{"formula": "Al3Te2Se", "sg": "#12", "xc": "HISS", "remark": "doubtful: the cell and its end members may not have kept one structure", "ΔH_mix relative to AlTe (Fm-3m) and AlSe (Fm-3m) [meV/atom]": 12.80}